Calculated properties

Formula & Space group & Method & Electrons per atom (filled shells, Cs 5p) & Band centre from the valence band top (filled shells, Cs 5p) [eV] & Electrons per atom (filled shells, Al 3p) & Band centre from the valence band top (filled shells, Al 3p) [eV] & Electrons per atom (filled shells, O 2p) & Band centre from the valence band top (filled shells, O 2p) [eV] \\
\hline
cubic CsAlO$_2$ & Fd$\bar{3}$m, no. 227 & DFT (r2SCAN) & 5.9 & -7.46 & 0.8 & -3.16 & 5.3 & -1.84 \\